Simulation summary

| compound | symmetry | case | functional | remark | result |
|---|---|---|---|---|---|
| Sn2Cu2La | P2_1/m, No. 11 | - | r2SCAN | - | optical absorption per unit volume of a small spherical particle in water between 400 and 700 nm 16 μm²/μm³; optical absorption per unit volume of a small spherical particle in water between 700 and 1350 nm 6.9 μm²/μm³ |
| NbO5As | P4/n, No. 85 | - | HSE06 | - | computed direct band gap 5.06 eV; computed band-gap energy (incl. SOC) 4.83 eV |
| walstromite (Ca2BaSi3O9) | - | K_Ba center | r2SCAN with HSE06 band edges | further charges may be stable | acceptor level (0/-) above Ev 1.67 eV; acceptor level (0/-) below Ec 4.84 eV |
| D03-ordered CoFe3 | - | dilute Pt impurity | r2SCAN | it replaces Co | dissolution energy at saturation 0.03 eV; volume change ΔV 6.6 Å³ per solute atom; μ_solute 0.6 Bohr magnetons |
| Ni2CoP2O8 | P2_1, No. 4 | at a temperature of 600 K | r2SCAN+U | - | a-axis lattice thermal conductivity of a single 100 nm grain 2.2 W/(m·K); lattice thermal conductivity along the b axis within a single 100 nm grain 3.2 W/(m·K); lattice contribution to the thermal conductivity along c within one grain of size 100 nm 2.3 W/(m·K) |
| La2AuSe | Cmcm | - | r2SCAN+rVV10 | - | plasma energy 3.15 eV; Fermi velocity vF (rms) 4.39 ×10⁵ m/s; ρλ 22.8 ×10⁻¹⁶ Ω m²; smallest principal plasma frequency 1.41 eV; plasma frequency along the direction where it is highest 3.85 eV; resistivity–mean free path product along the best axis 16.0 ×10⁻¹⁶ Ω m² |
| Ir2Zr6N | P2_1/c, No. 14 | - | r2SCAN | - | shortest Zr–N bond length 2.26 angstrom; shortest Zr–Ir bond length 2.65 angstrom |
| KSr3C4O12 | R32, No. 155 | - | r2SCAN | - | electric field gradient (EFG) Vzz at potassium nuclei -1.50 ×10²¹ V/m²; K quadrupolar asymmetry parameter ηQ 0.00; magnitude of CQ(K) 2.19 MHz; highest ν_NQR(K) 1.10 MHz; electric field gradient (EFG) Vzz at strontium nuclei -2.82 ×10²¹ V/m²; Sr quadrupolar asymmetry parameter ηQ 0.15 |
| Cr2NiPt5 | I4/mmm | - | PBEsol | - | bulk modulus K 254 GPa |
| aluminum monoselenide (AlSe) | P6_3/mmc, No. 194 | (0001) slab | r2SCAN+rVV10 | - | surface formation energy 0.1 J/m2 |
| amorphous bismuth niobium tellurium oxide (Bi/(Bi+Nb+Te) = 0.4, Nb/(Bi+Nb+Te) = 0.19) | - | - | r2SCAN+rVV10 | a learned potential made the glass | mass density (ρ) 6.508 g cm⁻³; Young's modulus of elasticity 44.749 GPa; average cation coordination 5.034; average bond length d_avg 2.141 angstrom; formation energy per atom -1.609 eV/atom |
| Rb2SiSe4 | C2/m, No. 12 | - | r2SCAN+rVV10 | - | energy above the convex hull 0.0 meV atom⁻¹; cohesion energy 3.47 eV/atom; calculated density 3.82 g cm⁻³ |
| α-molybdenum disilicide | - | - | r2SCAN | - | ε″ (interband, 0.5 eV) 2.2; ε″ (interband, 0.75 eV) 2.9; ε″ (interband, 1 eV) 3.5; ε″ (interband, 1.25 eV) 5.1; ε″ (interband, 1.5 eV) 6.2; ε″ (interband, 2 eV) 6.9 |
| Nb2FeSe4 | C2/m, No. 12 | - | r2SCAN | - | largest sphere-integrated spin magnetic moment 3.24 Bohr magnetons |
| LaAlWO6 | P312 | electrons | HSE06 with spin–orbit coupling | - | maximum power factor divided by relaxation time at room temperature 4.4 ×10¹⁰ W/(m K² s); maximum power factor divided by relaxation time at 600 K 11 ×10¹⁰ W/(m K² s); maximum power factor divided by relaxation time at 900 K 16 ×10¹⁰ W/(m K² s) |
| dihafnium nitride (Hf2N) | R-3m, No. 166 | - | optPBE-vdW | - | mean atomic volume 16 Å^3/atom |
| Pb0.745Mg0.255S | Fm-3m | random alloy | r2SCAN+rVV10 | - | ⟨dNN(Pb–S)⟩ 2.96 angstrom; ⟨dNN(Mg–S)⟩ 2.73 angstrom |
| ordered GeSe0.8S0.2 | Cc, No. 9 | - | r2SCAN+rVV10 | - | net magnetic moment μ 0.0 Bohr magnetons per atom |
| CaPd3O6 | Cmmm | - | r2SCAN | - | bulk-to-shear modulus ratio 2.72; speed of longitudinal sound waves 6.54 km s⁻¹; S-wave velocity VS 3.25 km s⁻¹; vm 3.65 km s⁻¹; ΘD 480 K; amorphous limit of the lattice thermal conductivity 1.4 W/(m·K) |
| ordered In0.8Ga0.2Te | Cmcm, No. 63 | - | r2SCAN+rVV10 | - | calculated density 5.56 g cm⁻³; formation energy ΔEcp relative to the most competing phases 8 meV atom⁻¹; cohesion energy 3.04 eV/atom |
| TiHf2O6 | Pbcn, No. 60 | gap: G0W0 | derived from HSE06, and from the Bethe-Salpeter equation (on r2SCAN's bands, from G0W0's gap), with any spin-orbit correction | - | first bright exciton energy with spin-orbit correction 4.71 eV |
| Cu3AsS4 | P-43m, No. 215 | - | LDA | - | DOS near EF (about ±0.4 eV) 0.376 states/eV per atom |
| ZnLaRbSe3 | Cmcm, No. 63 | - | r2SCAN+rVV10 | - | occupied Zn 3d band center relative to the valence band maximum -6.18 eV; 4p-projected electron count per Se site in the occupied bands 4.9; occupied Se 4p band center relative to the valence band maximum -1.39 eV |
| V2TaP | Cmcm, No. 63 | - | r2SCAN | metallic, and in good metals electrons carry most of the heat | bulk-to-shear modulus ratio 1.89; speed of longitudinal sound waves 6.43 km s⁻¹; S-wave velocity VS 3.58 km s⁻¹; vm 3.99 km s⁻¹; ΘD 494 K; amorphous limit of the lattice thermal conductivity 1.3 W/(m·K) |